First-principles data

| Formula | Symmetry | Functional | Remark | Mixing enthalpy with respect to Fm3̄m NaBr and Fm3̄m LiBr [meV atom⁻¹] |
|---|---|---|---|---|
| ordered Na₀.₇₅Li₀.₂₅Br | Pm3̄m | PBE+D3(BJ) | doubtful: the cell and its end members may not have kept one structure | 21.89 |